When MoN in P63/mmc is calculated with GGA-PBE, the cell volume is 80.58 Å³, the number of formula units Z is 4 and the volume per atom is 10.07 Å³.
When Ca10Ge16B6O51 in Pba2, no. 32 is calculated with optB86b-vdW, the volume of the conventional unit cell (Z = 2) is 1899 Å³.
When ordered Sn0.5Ge0.5PtO4 in Immm, no. 71 is calculated with r²SCAN, the cell volume is 259.5 Å³ and the number of atoms in the cell is 24.
When Zr2MoAl3 intermetallic in Cmcm, no. 63 is calculated with r²SCAN, the volume of the unit cell (Z = 8) is 858.7 Å³ and the volume per atom is 17.89 Å³.